Computed values

Crystal & Symmetry & Method & Result \\
\hline
B2NP & I-42d & DFT (PBEsol) & c13 125.8 GPa; c33 462.3 GPa; c44 257.9 GPa; νH 0.146; Vickers hardness (empirical model) 33.95 GPa; isotropic aggregate VP 12.91 km/s \\
rhombohedral Pb₃SnO₆ & R-3 & r2SCAN meta-GGA & c13 61.77 GPa; c33 182.6 GPa; c44 55.33 GPa; νH 0.297; isotropic aggregate VP 4.382 km/s; transverse sound velocity vt of the polycrystalline aggregate 2.353 km/s \\
rhombohedral In₄Ga₃P₇ & R3m & DFT (PBEsol) & c13 39.82 GPa; c33 145.8 GPa; c44 33.56 GPa; νH 0.275; Vickers hardness (empirical model) 5.767 GPa; isotropic aggregate VP 5.207 km/s \\
SnHfO3 & R3m & r2SCAN meta-GGA & c13 82.26 GPa; c33 167.2 GPa; c44 52.25 GPa; νH 0.309; isotropic aggregate VP 5.171 km/s; transverse sound velocity vt of the polycrystalline aggregate 2.719 km/s \\